DFT results

tetragonal MgGeN₂ (I4̄2d, tetragonal) (T = 600 K) was studied in DFT (r2SCAN), where its phonon thermal conductivity along the a axis equals 29 W/(m K), its κ_L along b equals 29 W/(m K) and its lattice thermal conductivity along the c axis equals 31 W/(m K).
rhombohedral MgCr₂SnSe₆ (R3, rhombohedral) (T = 600 K) was studied in DFT (r2SCAN), where its κ_ph equals 2.2 W/(m K), its κ_L (isotopically pure) equals 2.2 W/(m K), its lattice thermal conductivity at a grain size of 100 nm equals 1.6 W/(m K), its thermal diffusivity α (lattice only) equals 1.2 mm²/s, its C_V equals 1.84 MJ/(m³ K) and its heat-capacity-weighted anharmonic phonon linewidth as a percentage of frequency equals 2.7.
rhombohedral Y₂O₃ (R3̄c, rhombohedral) (T = 600 K) was studied in DFT (r2SCAN), where its κ_ph equals 6.1 W/(m K), its κ_L (isotopically pure) equals 6.1 W/(m K), its lattice thermal conductivity at a grain size of 100 nm equals 4.2 W/(m K), its thermal diffusivity α (lattice only) equals 2.3 mm²/s, its C_V equals 2.69 MJ/(m³ K) and its heat-capacity-weighted anharmonic phonon linewidth as a percentage of frequency equals 3.6.
orthorhombic MgTe₂O₅ (Pbcn, orthorhombic) (T = 600 K) was studied in DFT (r2SCAN), where its κ_ph equals 1.6 W/(m K), its κ_L (isotopically pure) equals 1.6 W/(m K), its lattice thermal conductivity at a grain size of 100 nm equals 1.4 W/(m K), its thermal diffusivity α (lattice only) equals 0.59 mm²/s, its C_V equals 2.64 MJ/(m³ K) and its heat-capacity-weighted anharmonic phonon linewidth as a percentage of frequency equals 6.2.
monoclinic TaCl₄ (C2/m, monoclinic) (T = 600 K) was studied in r²SCAN+rVV10, where its phonon thermal conductivity along the a axis equals 0.37 W/(m K), its κ_L along b equals 3.6 W/(m K) and its lattice thermal conductivity along the c axis equals 0.41 W/(m K).
monoclinic NiGa₂Cl₈ (C2/c, monoclinic) (T = 300 K) was studied in r²SCAN+U+rVV10, where its κ_ph equals 0.89 W/(m K), its κ_L (isotopically pure) equals 0.90 W/(m K), its lattice thermal conductivity at a grain size of 100 nm equals 0.77 W/(m K), its thermal diffusivity α (lattice only) equals 0.58 mm²/s, its C_V equals 1.55 MJ/(m³ K) and its heat-capacity-weighted anharmonic phonon linewidth as a percentage of frequency equals 3.1.
MoO2F2 (Cmcm) (at 600 K) was studied in r²SCAN+rVV10, where its κ_ph equals 2.4 W/(m K), its κ_L (isotopically pure) equals 2.4 W/(m K), its lattice thermal conductivity at a grain size of 100 nm equals 2.3 W/(m K), its thermal diffusivity α (lattice only) equals 0.82 mm²/s, its C_V equals 2.98 MJ/(m³ K) and its heat-capacity-weighted anharmonic phonon linewidth as a percentage of frequency equals 5.7.
orthorhombic MnPd₂ (Pnma, orthorhombic) (T = 300 K) was studied in DFT (r2SCAN) (remark: metallic, and in good metals electrons carry most of the heat; the lattice part leaves out scattering by electrons, so may be too high), where its κ_ph equals 4.2 W/(m K), its κ_L (isotopically pure) equals 4.3 W/(m K), its lattice thermal conductivity at a grain size of 100 nm equals 3.5 W/(m K), its thermal diffusivity α (lattice only) equals 1.6 mm²/s, its C_V equals 2.66 MJ/(m³ K) and its heat-capacity-weighted anharmonic phonon linewidth as a percentage of frequency equals 1.6.